We ran r2SCAN on LaRhSi in No. 14 and found that its distance between the nearest rhodium and silicon atoms is 2.34 angstrom and its distance between the nearest lanthanum and rhodium atoms is 2.87 angstrom.
When Sc4CoGa12 in No. 229 is calculated with r2SCAN, the distance between the nearest cobalt and gallium atoms is 2.33 angstrom, the Ga–Ga nearest-neighbor distance is 2.73 angstrom and the distance between the nearest scandium and gallium atoms is 2.91 angstrom.
We ran r2SCAN on Ruddlesden-Popper SrSm2Al2O7 and found that its distance between the nearest aluminum and oxygen atoms is 1.86 angstrom, its distance between the nearest samarium and oxygen atoms is 2.32 angstrom and its distance between the nearest strontium and oxygen atoms is 2.62 angstrom.
We ran r2SCAN on BaMgGaGe2 in No. 119 and found that its distance between the nearest gallium and germanium atoms is 2.72 angstrom, its distance between the nearest magnesium and germanium atoms is 2.72 angstrom and its distance between the nearest barium and germanium atoms is 3.46 angstrom.
We ran r2SCAN on Ba2Pd4SbAs3 in No. 115 and found that its distance between the nearest palladium and arsenic atoms is 2.61 angstrom, its distance between the nearest palladium and antimony atoms is 2.66 angstrom and its distance between the nearest barium and palladium atoms is 3.41 angstrom.
We ran r²SCAN+U on BaMnV2O8 in No. 12 and found that its distance between the nearest vanadium and oxygen atoms is 1.66 angstrom, its distance between the nearest manganese and oxygen atoms is 1.86 angstrom and its distance between the nearest barium and oxygen atoms is 2.74 angstrom.
We ran r2SCAN on Rb3PaO4 in No. 65 and found that its distance between the nearest protactinium and oxygen atoms is 2.03 angstrom and its distance between the nearest rubidium and oxygen atoms is 2.79 angstrom.
When (NHXeSF5)(AsF6) in No. 2 is calculated with r²SCAN+rVV10, the distance between the nearest nitrogen and hydrogen atoms is 1.03 angstrom, the distance between the nearest sulfur and fluorine atoms is 1.57 angstrom, the distance between the nearest arsenic and fluorine atoms is 1.72 angstrom and the distance between the nearest nitrogen and xenon atoms is 2.07 angstrom.
We ran r2SCAN on Ca3AgZn in No. 11 and found that its Zn–Zn nearest-neighbor distance is 2.49 angstrom, its distance between the nearest calcium and zinc atoms is 3.10 angstrom and its distance between the nearest calcium and silver atoms is 3.12 angstrom.
We ran r2SCAN on Y2NiRh4B4 in No. 69 and found that its distance between the nearest nickel and boron atoms is 2.03 angstrom, its distance between the nearest rhodium and boron atoms is 2.12 angstrom and its distance between the nearest yttrium and boron atoms is 2.90 angstrom.
We ran r²SCAN+rVV10 on C16H18NPS2 in No. 2 and found that its distance between the nearest phosphorus and sulfur atoms is 1.96 angstrom.
When Ba2NbO3N in No. 63 is calculated with r2SCAN, the distance between the nearest niobium and nitrogen atoms is 1.98 angstrom, the distance between the nearest niobium and oxygen atoms is 2.03 angstrom and the distance between the nearest barium and oxygen atoms is 2.73 angstrom.
We ran r²SCAN+rVV10 on SrCa2I6 in No. 12 and found that its distance between the nearest calcium and iodine atoms is 3.13 angstrom and its distance between the nearest strontium and iodine atoms is 3.25 angstrom.
When V3Sb(PO4)6 in No. 1 is calculated with r2SCAN, the distance between the nearest phosphorus and oxygen atoms is 1.50 angstrom, the distance between the nearest vanadium and oxygen atoms is 1.81 angstrom and the distance between the nearest antimony and oxygen atoms is 1.95 angstrom.
We ran r²SCAN+rVV10 on BaCe4S8 in C2/m and found that its distance between the nearest cerium and sulfur atoms is 2.72 angstrom and its distance between the nearest barium and sulfur atoms is 3.17 angstrom.
We ran r²SCAN+U on Y2NiB4O10 in No. 14 and found that its distance between the nearest boron and oxygen atoms is 1.41 angstrom, its distance between the nearest nickel and oxygen atoms is 2.00 angstrom and its distance between the nearest yttrium and oxygen atoms is 2.22 angstrom.
When SrCu3Ge in No. 129 is calculated with r2SCAN, the distance between the nearest copper and germanium atoms is 2.44 angstrom and the distance between the nearest strontium and copper atoms is 3.20 angstrom.
We ran r²SCAN+U on CsNiFeF6 in No. 74 and found that its distance between the nearest iron and fluorine atoms is 1.92 angstrom, its distance between the nearest nickel and fluorine atoms is 1.97 angstrom and its distance between the nearest cesium and fluorine atoms is 3.04 angstrom.
When Sr2Cu in No. 62 is calculated with r²SCAN+rVV10, the Cu–Cu nearest-neighbor distance is 2.47 angstrom and the distance between the nearest strontium and copper atoms is 3.12 angstrom.
When ScGaSn in No. 63 is calculated with r2SCAN, the Ga–Ga nearest-neighbor distance is 2.92 angstrom and the distance between the nearest scandium and tin atoms is 2.93 angstrom.
When La2YbH8 in No. 71 is calculated with r2SCAN, the distance between the nearest ytterbium and hydrogen atoms is 2.22 angstrom, the H–H nearest-neighbor distance is 2.34 angstrom and the distance between the nearest lanthanum and hydrogen atoms is 2.38 angstrom.
When La2Cu3AgGe4 in No. 115 is calculated with r2SCAN, the distance between the nearest copper and germanium atoms is 2.42 angstrom, the distance between the nearest silver and germanium atoms is 2.58 angstrom and the distance between the nearest lanthanum and germanium atoms is 3.27 angstrom.
When NdNiC2 in No. 38 is calculated with r2SCAN, the C–C nearest-neighbor distance is 1.36 angstrom, the distance between the nearest nickel and carbon atoms is 1.96 angstrom and the distance between the nearest neodymium and carbon atoms is 2.75 angstrom.
We ran r²SCAN+rVV10 on FrPt2S3 in R-3m and found that its distance between the nearest platinum and sulfur atoms is 2.34 angstrom and its distance between the nearest francium and platinum atoms is 3.60 angstrom.